DFT results

Ni2FeAs2O9 [P1]; PBE+U; unit cell volume (Z = 2): 396.2 Å³; volume per atom: 14.15 Å³
CuLiRb4O4 [C2/m]; r²SCAN; unit cell volume: 338.4 Å³; number of formula units Z: 2
CuNi5Ge2 [R-3m]; PBEsol; unit cell volume (hexagonal axes, 24 atoms): 267.4 Å³; volume per atom: 11.14 Å³
Ti3WSi4 [Pmm2]; PET-MAD-S 1.6 (machine-learned potential); unit cell volume (Z = 1): 117.1 Å³
AuRhMg2 [P4/mmm]; r²SCAN; unit cell volume (Z = 1): 63.17 Å³
MgCdTe2 [R3m]; optB88-vdW; unit cell volume (hexagonal axes, 12 atoms): 418.4 Å³
Ti3W4Ta [Cmmm]; PET-MAD-S 1.6 (machine-learned potential); unit cell volume (Z = 2): 263.6 Å³; volume per atom: 16.47 Å³
Cd3ZnHg2Se6 [P1]; Stillinger-Weber (force field); unit cell volume: 323.5 Å³; number of formula units Z: 1
Be2HgZn3S6 [C2]; PET-MAD-S 1.6+D3(BJ) (machine-learned potential); unit cell volume: 437.9 Å³; number of atoms in the cell: 24; volume per atom: 18.25 Å³
Ag2Al [C2/m]; EAM (force field); unit cell volume (12 atoms): 203.5 Å³
Al2MgLa8 [Immm]; r²SCAN; unit cell volume: 709.5 Å³; number of formula units Z: 2; volume per atom: 32.25 Å³
MgAg2SnTe4 [I-4]; HSE06; unit cell volume (Z = 2): 540.3 Å³
CoWP [Pnma]; PBE; unit cell volume (Z = 4): 146.5 Å³; volume per atom: 12.21 Å³
AlGaP2 [Pmn2_1]; LDA; unit cell volume (8 atoms): 158.9 Å³
Au2TlKTe2 [P-3m1]; PBEsol; unit cell volume (6 atoms): 177.8 Å³
In3Sc4Te [Cmmm]; r²SCAN; unit cell volume (Z = 2): 404.6 Å³; volume per atom: 25.29 Å³
W3Se3S2Te [Cm]; rev-vdW-DF2; unit cell volume: 369.4 Å³; number of formula units Z: 2
Sc5Ga3 [C2/m]; r²SCAN; unit cell volume: 668.2 Å³; number of atoms in the cell: 32
YPd2AlGa2 [P-3m1]; PBEsol; unit cell volume: 104.0 Å³; number of atoms in the cell: 6
Zn4MgS5 [P3m1]; r²SCAN+rVV10; unit cell volume: 399.2 Å³; number of atoms in the cell: 20
Pd3HgCd2 [P4/mmm]; PBEsol; unit cell volume: 99.78 Å³; number of formula units Z: 1
Co5BSi2 [I4/mcm]; r²SCAN; unit cell volume: 317.5 Å³; number of atoms in the cell: 32
cubic SiP2O7 [Pa-3]; PBEsol; unit cell volume (Z = 4): 454.8 Å³
Ag3AsO4 [Pmn2_1]; HSE06; unit cell volume: 250.1 Å³; number of atoms in the cell: 16